First-principles data

Formula & Space group & System & Theory & Remark & Result \\
\hline
monoclinic hafnium dioxide & - & Zr–O complex (Zr_{Hf}–Oᵢ) & PBE0 & - & metastable charge-state transition level (2+/1+) referenced to the VBM 1.29 eV; metastable charge-state transition level (1+/0) referenced to the VBM 1.25 eV \\
indium gallium zinc oxide (InGaZnO₄) & P2/m & Hf–vacancy complex (Hf_{In}–V_{Ga}), alloy in an ordered configuration & r²SCAN & Hf_In–v_Ga can rearrange into a lower defect & metastable charge-state transition level (0/1-) referenced to the VBM 0.40 eV \\
HfZrO4 & Pc & Al on Zr's site next to Sr on Hf's site, an ordered alloy & HSE & the host may rearrange around Al_Zr–Sr_Hf(-1) & metastable charge-state transition level (1-/2-) referenced to the VBM 2.11 eV; metastable charge-state transition level (1-/2-) under the CBM 3.47 eV \\
anatase (titania) & - & Mg–Nb complex (Mg_{Ti}–Nb_{Ti}) & HSE & - & metastable charge-state transition level (0/1-) referenced to the VBM 0.89 eV; metastable charge-state transition level (0/1-) under the CBM 2.76 eV \\